First-principles data

With DFT (r2SCAN), we obtain for a neutral Pt-on-Ga antisite in GaPtV (space group I4mm, tetragonal) (cell size N_atoms = 27) a DOS within ~0.4 eV of E_F of 0.542 states/eV per atom.
With GAM, we obtain for SrAgPt2Sn (space group I-4m2) a lowest q = 0 optical phonon frequency ν_opt (minus sign if imaginary) of 62.07 1/cm.